First-principles data

Calculations on a (100)-oriented surface of AcBr2I in Cmcm (slab thickness = 9.6 Å) with r2SCAN+SOC (remark: doubtful: it includes the strain energy of another functional's geometry) yield a surface energy σ of 0.31 J/m^2.